Computed values

NbWMoMn in Imm2
functional: GGA-PBEsol
density of states within about 0.4 eV of the Fermi energy: 0.583 states/eV per atom

Zr2CuRh in Cmmm, 1 + 1 superlattice
functional: GGA-PBEsol
density of states within about 0.4 eV of the Fermi energy: 0.942 states/eV per atom

MgFeSn<sub>2</sub>O<sub>6</sub> in No. 146, Sn<sub>i</sub> (q = 0) center, 40-site supercell
functional: GGA-PBEsol
density of states within about 0.4 eV of the Fermi energy: 0.301 states/eV per atom
spin polarization near the Fermi level: -94.54 %
total spin moment per cell: 16 Bohr magnetons
maximum spin magnetic moment on a single atom: 3.456 Bohr magnetons

Fe<sub>5</sub>CoNi<sub>4</sub> in No. 123
functional: LDA
density of states within about 0.4 eV of the Fermi energy: 1.197 states/eV per atom
spin polarization near the Fermi level: -4.55 %
maximum spin magnetic moment on a single atom: 2.409 Bohr magnetons

ScCu<sub>2</sub>Zn in No. 221
functional: LDA (VWN)
density of states within about 0.4 eV of the Fermi energy: 0.587 states/eV per atom

MgAg<sub>3</sub>ZnGa in No. 11
functional: GGA-PBEsol
density of states within about 0.4 eV of the Fermi energy: 0.272 states/eV per atom
G<sub>Hill</sub>: 32.57 GPa
VRH Young's modulus: 87.14 GPa
Poisson's ratio (Voigt–Reuss–Hill average): 0.338
polycrystalline longitudinal sound velocity: 4.063 km s⁻¹
polycrystalline shear wave velocity: 2.012 km s⁻¹

HfMn<sub>2</sub>Pt<sub>9</sub> in No. 123, V<sub>Pt</sub> (q = 0) center (site 2 of 4), 24-site supercell
functional: mBEEF
density of states within about 0.4 eV of the Fermi energy: 0.650 states/eV per atom
spin polarization near the Fermi level: 19.16 %
total spin moment per cell: 17.34 Bohr magnetons
maximum spin magnetic moment on a single atom: 4.195 Bohr magnetons

delta-YH<sub>2</sub> in No. 225
functional: HISS
density of states within about 0.4 eV of the Fermi energy: 0.180 states/eV per atom

La<sub>8</sub>P<sub>3</sub>NS<sub>3</sub> in No. 166, Se<sub>S</sub> center, site fraction 1/6
functional: r²SCAN+SOC
density of states within about 0.4 eV of the Fermi energy: 0.603 states/eV per atom

ZrNiAl in No. 189
functional: GGA-PBEsol
density of states within about 0.4 eV of the Fermi energy: 0.578 states/eV per atom

rock-salt ZrN, In<sub>Zr</sub> center, site fraction 1/16
functional: HSE
density of states within about 0.4 eV of the Fermi energy: 0.251 states/eV per atom

In2Pb3S3Te3 in R3m
functional: LDA
density of states within about 0.4 eV of the Fermi energy: 0.288 states/eV per atom

Nb<sub>5</sub>S<sub>2</sub> in No. 139, O<sub>i</sub> (q = 0) center, 35-site supercell
functional: HSE
density of states within about 0.4 eV of the Fermi energy: 0.488 states/eV per atom

Pt<sub>7</sub>Cu in No. 225, Ir<sub>Pt</sub> center (next to 12 Pt), site fraction 1/28
functional: LDA (VWN)
density of states within about 0.4 eV of the Fermi energy: 1.126 states/eV per atom

MgAg<sub>2</sub>AsS<sub>4</sub> in No. 82, Cd<sub>Ag</sub> center (site 2 of 2), site fraction 1/8
functional: r²SCAN
density of states within about 0.4 eV of the Fermi energy: 0.218 states/eV per atom

CdZr3 in I4/mmm
functional: HSE
density of states within about 0.4 eV of the Fermi energy: 0.732 states/eV per atom

Pd5Bi in Cmme, +1.5% uniaxial strain along [100]
functional: r²SCAN
density of states within about 0.4 eV of the Fermi energy: 0.690 states/eV per atom
strain energy E<sub>s</sub>: 1.179 meV per atom
uniaxial stress (+ tensile, − compressive): 1.460 GPa

SrMg<sub>2</sub>Zn<sub>2</sub>In<sub>2</sub> in No. 166, V<sub>Zn</sub> (q = 0) center, 49-site supercell
functional: HSE12s
density of states within about 0.4 eV of the Fermi energy: 0.284 states/eV per atom

A15 Ta<sub>3</sub>Pt
functional: optPBE-vdW
density of states within about 0.4 eV of the Fermi energy: 1.007 states/eV per atom

Ca<sub>2</sub>Cr<sub>3</sub>O<sub>8</sub> in No. 12, Cr<sub>Ca</sub> (q = 0) center, 26-site supercell
functional: r²SCAN+rVV10
density of states within about 0.4 eV of the Fermi energy: 0.361 states/eV per atom
spin polarization near the Fermi level: 100 %
total spin moment per cell: 16 Bohr magnetons
maximum spin magnetic moment on a single atom: 2.447 Bohr magnetons

Fe<sub>11</sub>Si in No. 65, pressure: 6 GPa
functional: r²SCAN
density of states within about 0.4 eV of the Fermi energy: 0.583 states/eV per atom
spin polarization near the Fermi level: -35.83 %
maximum spin magnetic moment on a single atom: 2.667 Bohr magnetons

MgFePd6 in P4/mmm, Cd substituting for Mg, 1 in 4
functional: r²SCAN
density of states within about 0.4 eV of the Fermi energy: 0.740 states/eV per atom
spin polarization near the Fermi level: -22.02 %
total spin moment per cell: 18.66 Bohr magnetons
maximum spin magnetic moment on a single atom: 3.547 Bohr magnetons

Ba<sub>2</sub>Ir<sub>3</sub>Pt in No. 166
functional: r²SCAN
density of states within about 0.4 eV of the Fermi energy: 0.750 states/eV per atom

Mg4NiCu in P4/mcc, Li substituting for Mg, 6.25% Li
functional: GGA-PBEsol
density of states within about 0.4 eV of the Fermi energy: 0.420 states/eV per atom

hexagonal Sb<sub>2</sub>Te in No. 164
functional: v2-sregTM
density of states within about 0.4 eV of the Fermi energy: 0.163 states/eV per atom

HfFe<sub>4</sub>Al<sub>8</sub> in No. 139
functional: TASK
density of states within about 0.4 eV of the Fermi energy: 0.444 states/eV per atom
spin polarization near the Fermi level: -30.47 %
maximum spin magnetic moment on a single atom: 2.126 Bohr magnetons

FeGa<sub>12</sub> in No. 204
functional: r²SCAN
density of states within about 0.4 eV of the Fermi energy: 0.350 states/eV per atom

Ni<sub>5</sub>GaSe<sub>8</sub> in No. 119, V<sub>Se</sub> (q = 0) center (next to 4 Ni), 28-site supercell
functional: vdW-DF-cx
density of states within about 0.4 eV of the Fermi energy: 0.656 states/eV per atom

ScNbSi in No. 139, V<sub>Si</sub> (q = 0) center, 30-site supercell
functional: HSE
density of states within about 0.4 eV of the Fermi energy: 0.704 states/eV per atom